Computed values

NaInO<sub>2</sub> [#194]
functional: r²SCAN
atomic volume: 15.3 Å³ per atom

Li2MgIrGe [R3m]
functional: GGA-PBE
atomic volume: 14.9 Å³ per atom